With r²SCAN shifted to the HSE06 gap, we obtain for Ba4AlNbO8 (space group P21/c) an onset of direct absorption at 1 per μm of 4.81 eV, a calculated onset above band gap of 0.31 eV, an onset of direct absorption at 10 per μm of 5.16 eV, a direct absorption at 589 nm of 0.00 per μm and an efficiency of an ideal solar cell 0.5 μm thick by direct absorption of 0.0 %. Calculations on IrMn4Ta (space group F-43m) with r2SCAN meta-GGA yield a unscreened plasma energy of free electrons of 2.07 eV, a lowest plasmon of 17.18 eV, a sunlight absorbed by an opaque piece of 40 %, a daylight through a 10 nm film of 14 % and a mean interband ε2 from 800 to 2500 nm of 42. With HSE06 hybrid DFT, we obtain for Cd2Zn3S2Te3 (space group R3m) a lowest optical phonon at the zone centre (negative if imaginary) of 26.63 cm⁻¹. With revTPSS, we obtain for dizirconium carbide (Zr2C) (space group P-3m1) a density of states within about 0.2 eV of the Fermi level of 0.688 states/eV per atom and a mean Fermi velocity of 2.875 10⁵ m/s. Calculations on Al3Ni5 (space group Cmmm) (biaxially strained by -1% in the (100) plane) with HSE06 hybrid DFT yield a lowest optical phonon at the zone centre (negative if imaginary) of 129.3 cm⁻¹. With r2SCAN meta-GGA, we obtain for SnZr2Ca3N6 (space group C2/m) (at T = 600 K) a median free path (heat carriers) of 19 nm, a median speed (heat carriers) of 4.1 km/s and a median lifetime (heat carriers) of 4.1 ps. With HSE06 hybrid DFT, we obtain for Al incorporated on the Mg sublattice (AlMg) in SnIn9Mg2 (space group P4/mmm) (1 in every 4 substituted) a density of states within about 0.4 eV of the Fermi level of 0.395 states/eV per atom. Calculations on Al2AuMg3Y3 (space group P-62m) with r2SCAN meta-GGA yield a shear modulus of 41.4 GPa, a Young's modulus of 103 GPa, a Poisson ratio of 0.24, a density of 4.68 g/cm³, a hydrostatic bulk modulus of 65.5 GPa and a universal anisotropy index of 0.79. Calculations on V2RhAu (space group P4/mmm) with r2SCAN meta-GGA yield a mean Bader charge (V) of 1.01 e, a mean Bader charge (Rh) of -0.82 e and a mean Bader charge (Au) of -1.19 e. Calculations on Ag2BeGeS4 (space group I-42m) with DD-r²SCANH+SOC yield a calculated band gap of 2.16 eV. With r²SCAN + SOC, we obtain for holes in Cu3VO4 (space group I-42m) (remark: The undoped crystal's own electrons and holes change the coefficient by 10 μV/K or more up to 10²⁰ per cm³ at 600 K and up to 10²⁰ at 900 K, and the second set's often at heavier doping and lower temperature too. Those values, of which some even have their sign reversed, hang on the gap, and on giving electrons and holes the same relaxation time. r2SCAN usually makes a gap too narrow. HSE06 gives these bands a gap of 1.79 eV) a Seebeck coefficient at 900 K (doping 1e+18 per cm³) of -209 μV/K, a Seebeck coefficient at 900 K (doping 1e+19 per cm³) of -196 μV/K, a Seebeck coefficient at 900 K (doping 1e+20 per cm³) of 80 μV/K and a Seebeck coefficient at 900 K (doping 1e+21 per cm³) of 243 μV/K. With the study of adsorption in BEEF-vdW (on RPBE's structures), we obtain for the (110) surface plane of WSi (space group P4/nmm) (slab: large) a spread of the adsorption energy of CO over BEEF-vdW's ensemble of 0.12 eV. Calculations on TaRhPt (space group P63/mmc) with MS-PBEl yield a volume of 15.6 Å³ per atom. Calculations on the (101) surface plane of D022-Ga3Ti with r2SCAN meta-GGA yield a surface energy of 1.39 J/m². Calculations on N incorporated on the S sublattice (NS) in wittichenite (Cu3BiS3) (4a site (0.1, 0.83, 0.06), most favorable growth conditions for the defect) with r²SCAN with HSE06 band edges yield a formation energy with Fermi level in mid gap of 2.65 eV. Calculations on Mo3NbSSe7 (space group Pm) with rev-vdW-DF2 yield a formation energy of -0.77 eV per atom.